Compound & Functional & Remark & Result \\
\hline
monoclinic InTaO$_4$(010)/tetragonal CuInSe$_2$(101) stack, lattice match 2 & r2SCAN+rVV10 with HSE06 band edges & - & valence offset (film less substrate) -2.22 eV; conduction offset (film less substrate) 2.40 eV \\
tetragonal AlGaAs$_2$(100) [zincblende (110)]/tetragonal InGaAs$_2$(112) [zincblende (110)] stack, lattice match 3 & HSE06 & not checked against measurements & valence offset (film less substrate) -0.40 eV; conduction offset (film less substrate) 0.77 eV \\
cubic CuBr(110)/tetragonal ZnGeAs$_2$(110) stack & r2SCAN+rVV10 with dielectric-dependent hybrid r2SCAN band edges & this method missed its lab check & valence offset (film less substrate) -0.82 eV; conduction offset (film less substrate) 0.88 eV \\
cubic CdS(110)/tetragonal AlGaAs$_2$(100) [zincblende (110)] stack, lattice match 3 & r2SCAN+rVV10 with dielectric-dependent hybrid r2SCAN band edges & this method missed its lab check & valence offset (film less substrate) -1.46 eV; conduction offset (film less substrate) -0.71 eV \\
tetragonal ZnGeP$_2$(100)/tetragonal Ga$_2$AsP(001) [zincblende (100)] stack, lattice match 4 & r2SCAN+rVV10 with HSE06 band edges & not checked against measurements & valence offset (film less substrate) -0.20 eV; conduction offset (film less substrate) -0.09 eV \\
cubic CuBr(100)/tetragonal AlGaAs$_2$(001) [zincblende (100)] stack, lattice match 4 & r2SCAN+rVV10 with dielectric-dependent hybrid r2SCAN band edges & not checked against measurements & valence offset (film less substrate) -0.21 eV; conduction offset (film less substrate) 0.61 eV \\
Ibam Ba2ZnAs2(010) on F-43m NdPdBi(100) & r2SCAN+rVV10 with HSE06 band edges & 4f levels left out & valence offset (film less substrate) -1.07 eV; conduction offset (film less substrate) -0.16 eV \\
Pnma YAlO3(100) on Fd-3m C(100) & r2SCAN+rVV10 with HSE06 band edges & - & valence offset (film less substrate) -2.43 eV; conduction offset (film less substrate) -0.381 eV \\
monoclinic Ta$_2$O$_5$(110)/cubic BaO(100) stack & r2SCAN+rVV10 with HSE06 band edges & - & valence offset (film less substrate) -0.92 eV; conduction offset (film less substrate) 0.54 eV \\
cubic NaBr(100)/2H-AgAlO$_2$(10-10) stack & r2SCAN+rVV10 with HSE06 band edges & - & valence offset (film less substrate) -0.740 eV; conduction offset (film less substrate) 1.72 eV \\
monoclinic As$_2$Te$_3$(100)/cubic SrTiO$_3$(100) stack & r2SCAN+rVV10 with HSE06 band edges & - & valence offset (film less substrate) 1.85 eV; conduction offset (film less substrate) -0.820 eV \\
cubic GaP(100)/orthorhombic BiInO$_3$(100) stack & r2SCAN+rVV10 with HSE06 band edges & - & valence offset (film less substrate) 1.42 eV \\
cubic RbCl(100)/tetragonal Ca$_4$As$_2$O(001) stack & r2SCAN+rVV10 with HSE06 band edges & - & valence offset (film less substrate) -4.38 eV; conduction offset (film less substrate) 0.0497 eV \\
M'-GdTaO$_4$(001)/cubic Cu$_3$NbSe$_4$(110) stack & r2SCAN+rVV10 with HSE06 band edges & 4f levels left out & valence offset (film less substrate) -3.17 eV; conduction offset (film less substrate) 0.285 eV \\
hexagonal MoS$_2$(0001)/rhombohedral LaAlO$_3$(0001) stack & r2SCAN+rVV10 with HSE06 band edges & - & valence offset (film less substrate) 1.55 eV; conduction offset (film less substrate) -2.25 eV \\
cubic ZrOS(100)/cubic BaSnO$_3$(100) stack, lattice match 2 & r2SCAN+rVV10 with HSE06 band edges & - & valence offset (film less substrate) 1.73 eV; conduction offset (film less substrate) 2.63 eV \\
rhombohedral Al$_2$O$_3$(01-12)/rhombohedral CdCN$_2$(01-12) stack & r2SCAN+rVV10 with HSE06 band edges & - & valence offset (film less substrate) -1.58 eV; conduction offset (film less substrate) 3.02 eV \\
Fm-3m CaO(100) on I41/a CaWO4(001) & r2SCAN+rVV10 with HSE06 band edges & - & valence offset (film less substrate) 2.22 eV; conduction offset (film less substrate) 1.95 eV \\
C2/m AlNbO4(110) on P63/mmc MoTe2(0001) & r2SCAN+rVV10 with HSE06 band edges & - & valence offset (film less substrate) -2.86 eV; conduction offset (film less substrate) 1.05 eV \\
monoclinic SrBi$_2$O$_4$(100)/trigonal SrMg$_2$Bi$_2$(0001) stack & r2SCAN+rVV10 with HSE06 band edges & - & valence offset (film less substrate) -3.11 eV \\
rhombohedral PrAlO$_3$(10-14)/half-Heusler TmNiSb(110) stack & r2SCAN+rVV10 with HSE06 band edges & 4f levels left out & valence offset (film less substrate) -4.34 eV; conduction offset (film less substrate) 0.72 eV \\
cubic CsPbBr$_3$(100)/cubic BaZrO$_3$(100) stack & r2SCAN+rVV10 with HSE06 band edges & - & valence offset (film less substrate) 2.74 eV; conduction offset (film less substrate) -0.914 eV \\
Pc Ag2ZnSiS4(010) on Fm-3m SrTe(100) & r2SCAN+rVV10 with HSE06 band edges & - & valence offset (film less substrate) -1.06 eV; conduction offset (film less substrate) -0.28 eV \\
Pna21 ZnGeN2(010) on Fm-3m HfO2(110) & r2SCAN+rVV10 with HSE06 band edges & - & valence offset (film less substrate) 1.63 eV; conduction offset (film less substrate) -0.538 eV \\